compound	space group	method	result
CuAu<sub>8</sub>Zn<sub>2</sub>	C2/m	r²SCAN	elastic constant (C44) 24.3 GPa; elastic constant (C55) 13.6 GPa; elastic constant (C66) 38.7 GPa; elastic constant (C15) -6.8 GPa; elastic constant (C25) 7.7 GPa; elastic constant (C35) 4.2 GPa
CsO<sub>2</sub>	C2/m	r²SCAN	elastic constant (C11) 35.6 GPa; elastic constant (C12) 9.6 GPa; elastic constant (C13) 19.0 GPa; elastic constant (C22) 28.3 GPa; elastic constant (C23) 17.4 GPa; elastic constant (C33) 31.5 GPa
BaMgPdZn<sub>2</sub>	Imm2	r²SCAN	elastic constant (C44) 25.5 GPa; elastic constant (C55) 22.4 GPa; elastic constant (C66) 17.1 GPa
Mg<sub>3</sub>Ni<sub>2</sub>In<sub>7</sub>	Cmmm	r²SCAN	elastic constant (C44) 0.2 GPa; elastic constant (C55) 28.4 GPa; elastic constant (C66) 1.0 GPa
Sc2VAl3	R-3m	r²SCAN	elastic constant (C11) 188 GPa; elastic constant (C12) 52.6 GPa; elastic constant (C13) 40.4 GPa; elastic constant (C33) 211 GPa; elastic constant (C44) 73.7 GPa; elastic constant (C14) 9.9 GPa
TiNi<sub>9</sub>Si<sub>2</sub>	P4/mmm	r²SCAN	elastic constant (C11) 323 GPa; elastic constant (C12) 183 GPa; elastic constant (C13) 186 GPa; elastic constant (C33) 319 GPa; elastic constant (C44) 149 GPa; elastic constant (C66) 141 GPa
HfPt5Ge	P4/mmm	r²SCAN	elastic constant (C11) 320 GPa; elastic constant (C12) 191 GPa; elastic constant (C13) 168 GPa; elastic constant (C33) 329 GPa; elastic constant (C44) 85.8 GPa; elastic constant (C66) 115 GPa
C9H12LiNO3	P-1	r²SCAN+rVV10	elastic constant (C44) 2.2 GPa; elastic constant (C55) 10.4 GPa; elastic constant (C66) 2.4 GPa; elastic constant (C14) -1.4 GPa; elastic constant (C15) -3.2 GPa; elastic constant (C16) -0.2 GPa
ordered PdGe<sub>0.25</sub>Si<sub>0.75</sub>	Pm	r²SCAN	elastic constant (C11) 237 GPa; elastic constant (C12) 128 GPa; elastic constant (C13) 106 GPa; elastic constant (C22) 180 GPa; elastic constant (C23) 141 GPa; elastic constant (C33) 235 GPa
Ca<sub>2</sub>Mn<sub>3</sub>O<sub>8</sub>	C2/m	r²SCAN+U	elastic constant (C44) 86.1 GPa; elastic constant (C55) 76.3 GPa; elastic constant (C66) 34.1 GPa; elastic constant (C15) 0.7 GPa; elastic constant (C25) 1.4 GPa; elastic constant (C35) -16.3 GPa
VCr<sub>3</sub>	Immm	r²SCAN	elastic constant (C44) 116 GPa; elastic constant (C55) 70.8 GPa; elastic constant (C66) 79.0 GPa
C8H22Al2F2N2O8P2	P-1	r²SCAN+rVV10	elastic constant (C24) 0.8 GPa; elastic constant (C25) -0.7 GPa; elastic constant (C26) 2.4 GPa; elastic constant (C34) 1.9 GPa; elastic constant (C35) -1.8 GPa; elastic constant (C36) 1.7 GPa
SrPS4	P-1	r²SCAN+rVV10	elastic constant (C24) 4.2 GPa; elastic constant (C25) -3.1 GPa; elastic constant (C26) -9.7 GPa; elastic constant (C34) -6.0 GPa; elastic constant (C35) 9.0 GPa; elastic constant (C36) -4.7 GPa
CaLaGa<sub>3</sub>S<sub>7</sub>	P2<sub>1</sub>	r²SCAN	elastic constant (C44) 29.5 GPa; elastic constant (C55) 20.3 GPa; elastic constant (C66) 13.5 GPa; elastic constant (C15) 0.6 GPa; elastic constant (C25) 3.3 GPa; elastic constant (C35) 1.0 GPa
ScTiRu2	Fm-3m	r²SCAN	elastic constant (C11) 361 GPa; elastic constant (C12) 106 GPa; elastic constant (C44) 64.7 GPa
Ag<sub>2</sub>NbVS<sub>4</sub>	P-6m2	r²SCAN	elastic constant (C11) 136 GPa; elastic constant (C12) 25.3 GPa; elastic constant (C13) 50.0 GPa; elastic constant (C33) 302 GPa; elastic constant (C44) 11.0 GPa
VMo4	C2/m	r²SCAN	elastic constant (C46) -33.5 GPa
TaMoCN	Imm2	r²SCAN	elastic constant (C11) 781 GPa; elastic constant (C12) 166 GPa; elastic constant (C13) 147 GPa; elastic constant (C22) 783 GPa; elastic constant (C23) 188 GPa; elastic constant (C33) 674 GPa
Sr2InRhO5	Cmc21	r²SCAN	elastic constant (C11) 226 GPa; elastic constant (C12) 68.2 GPa; elastic constant (C13) 53.7 GPa; elastic constant (C22) 262 GPa; elastic constant (C23) 86.8 GPa; elastic constant (C33) 88.5 GPa
TiCo<sub>3</sub>B<sub>2</sub>	P6/mmm	r²SCAN	elastic constant (C11) 439 GPa; elastic constant (C12) 112 GPa; elastic constant (C13) 212 GPa; elastic constant (C33) 405 GPa; elastic constant (C44) 186 GPa
Ba<sub>7</sub>Ir<sub>6</sub>O<sub>19</sub>	C2/m	r²SCAN	elastic constant (C11) 220 GPa; elastic constant (C12) 81.1 GPa; elastic constant (C13) 79.2 GPa; elastic constant (C22) 181 GPa; elastic constant (C23) 66.4 GPa; elastic constant (C33) 177 GPa
Cu<sub>2</sub>ZnSiSe<sub>2</sub>S<sub>2</sub>	Fmm2	r²SCAN	elastic constant (C11) 128 GPa; elastic constant (C12) 39.8 GPa; elastic constant (C13) 64.4 GPa; elastic constant (C22) 143 GPa; elastic constant (C23) 63.5 GPa; elastic constant (C33) 108 GPa
V<sub>4</sub>Fe<sub>3</sub>Co	P4/mmm	r²SCAN	elastic constant (C11) 249 GPa; elastic constant (C12) 84.4 GPa; elastic constant (C13) 85.3 GPa; elastic constant (C33) 252 GPa; elastic constant (C44) 100 GPa; elastic constant (C66) 104 GPa
ordered Y<sub>2</sub>Ge<sub>0.5</sub>Si<sub>0.5</sub>S	I-4m2	r²SCAN	elastic constant (C11) 192 GPa; elastic constant (C12) 25.4 GPa; elastic constant (C13) 24.2 GPa; elastic constant (C33) 178 GPa; elastic constant (C44) 40.2 GPa; elastic constant (C66) 45.9 GPa